Computed values

crystal	symmetry	functional	remark	bulk/shear modulus ratio	longitudinal sound velocity vL [km s⁻¹]	shear wave velocity [km s⁻¹]	average sound velocity [km s⁻¹]	Debye characteristic temperature [K]	minimum phonon thermal conductivity [W/(m·K)]
RuNd3O7	Amm2	r2SCAN meta-GGA	-	1.88	5.36	2.99	3.33	412	1.1
SnAlLa2	Amm2	r2SCAN meta-GGA	metallic, and in good metals electrons carry most of the heat	1.63	4.22	2.45	2.72	257	0.51
W2SmTlO8	C2/c	r2SCAN meta-GGA	-	2.27	4.37	2.30	2.58	320	0.87
Nd2W2O13Te2	P-1	r2SCAN meta-GGA	-	1.58	4.36	2.56	2.83	350	0.91
RhRuBaGe2	I-4m2	r2SCAN meta-GGA	metallic, and in good metals electrons carry most of the heat	1.44	4.20	2.52	2.79	300	0.67
RuGdSr2O6	C2/m	r2SCAN meta-GGA	-	2.69	5.90	2.94	3.30	408	1.1
CaLa3Zn2	Pmc21	r2SCAN meta-GGA	metallic, and in good metals electrons carry most of the heat	2.03	3.18	1.73	1.93	185	0.38
Cu2Pt7Y3	R-3m	r2SCAN meta-GGA	metallic, and in good metals electrons carry most of the heat	3.07	4.28	2.04	2.30	262	0.69
Mo6WTa5	Immm	r2SCAN meta-GGA	metallic, and in good metals electrons carry most of the heat	2.65	5.20	2.61	2.92	342	0.90
chromium disulfide (CrS2)	P-3m1	r2SCAN+rVV10	metallic, and in good metals electrons carry most of the heat	1.87	5.08	2.84	3.16	364	0.90
AlAuNiTi	F-43m	r2SCAN meta-GGA	metallic, and in good metals electrons carry most of the heat	5.87	4.64	1.73	1.96	239	0.76
CoFe2Ti	F-43m	r2SCAN meta-GGA	metallic, and in good metals electrons carry most of the heat	1.84	6.15	3.45	3.84	496	1.4